Computed values

Sn3GaAg4Sr2 [P-4m2] was studied in r2SCAN, where its energy above the hull (EAH) equals 40 meV atom⁻¹, its cohesion energy equals 3.11 eV/atom, its DOS at EF equals 0.43 per eV per atom, its Sommerfeld constant without mass enhancement equals 10.0 mJ/(mol K²), its calculated density equals 6.98 g/cc and its formation energy per atom including spin-orbit coupling equals -0.346 eV/atom.
HgSr2Ge [Fm-3m] was studied in r2SCAN, where its lowest zone-centre optic mode frequency (negative when imaginary) equals 57.60 cm-1, its mean coefficient of linear thermal expansion at T = 300 K equals 17.96 ×10⁻⁶ K⁻¹, its average Grüneisen parameter at 300 K equals 1.479, its CP(T = 300 K) equals 100.40 J/(mol K) and its absolute entropy at 298.15 K equals 194.48 J/(mol K).
GaInTe5 [I-4] was studied in PBEsol, where its mean coefficient of linear thermal expansion at T = 300 K equals 12.29 ×10⁻⁶ K⁻¹, its linear thermal expansivity normal to the c-axis at 300 K equals 11.29 ×10⁻⁶ K⁻¹, its CTE ∥ c at 300 K equals 14.30 ×10⁻⁶ K⁻¹, its average Grüneisen parameter at 300 K equals 0.602, its CP(T = 300 K) equals 171.29 J/(mol K) and its absolute entropy at 298.15 K equals 324.59 J/(mol K).
Within r2SCAN, Ni3Sn2 alloyed with Fe at 1 of 12 Ni positions and Ga at 3 of 8 Sn positions is found to have a volume change on formation from the elements of -12.3 %, an enthalpy of formation from the elements of -0.244 eV/atom and a signed distance to the convex hull of competing phases (negative if stable) of 0.051 eV/atom.
RhMnSrP2 [I-4m2] was studied in r2SCAN, where its energy above the hull (EAH) equals 74 meV atom⁻¹, its cohesion energy equals 4.42 eV/atom, its DOS at EF equals 0.39 per eV per atom, its Sommerfeld constant without mass enhancement equals 4.60 mJ/(mol K²) and its calculated density equals 5.52 g/cc.
Within PBEsol+DMFT, Nb6IrSn [Pm-3] is found to have a Sommerfeld coefficient γ of 24.760 mJ/(mol K²).
Within PBEsol+DMFT, PdZrSi [P-62m] is found to have a Sommerfeld coefficient γ of 2.220 mJ/(mol K²).
non-crystalline Al28.6Hf3.8Zr3.8Si1.9O61.9 was studied in r²SCAN+rVV10 (remark: a learned potential made the glass), where its S_vib at T = 300 K equals 1.74 k_B per atom and its ZPE equals 86.9 meV atom⁻¹.
Within r2SCAN, In5Co2La4 [P2/m] is found to have an energy above the hull (EAH) of 167 meV atom⁻¹, a cohesion energy of 3.76 eV/atom, a DOS at EF of 0.65 per eV per atom, a Sommerfeld constant without mass enhancement of 16.8 mJ/(mol K²) and a calculated density of 7.02 g/cc.
Within r2SCAN, CoNbB [P-62m] is found to have an energy above the hull (EAH) of 9 meV atom⁻¹, a cohesion energy of 6.34 eV/atom, a DOS at EF of 0.34 per eV per atom, a Sommerfeld constant without mass enhancement of 2.37 mJ/(mol K²) and a calculated density of 8.19 g/cc.
Within r²SCAN+rVV10, SnY8Ge3Te4 [R-3m] is found to have an energy above the hull (EAH) of 12 meV atom⁻¹, a cohesion energy of 5.16 eV/atom, a DOS at EF of 0.11 per eV per atom, a Sommerfeld constant without mass enhancement of 4.3 mJ/(mol K²), a calculated density of 5.77 g/cc and a formation energy per atom including spin-orbit coupling of -1.383 eV/atom.
Pb3SrS4 [Pm-3m] was studied in PET-OMAD-S (machine-learned potential), where its mean coefficient of linear thermal expansion at T = 300 K equals 20.67 ×10⁻⁶ K⁻¹, its average Grüneisen parameter at 300 K equals 2.158, its CP(T = 300 K) equals 200.40 J/(mol K) and its absolute entropy at 298.15 K equals 345.68 J/(mol K).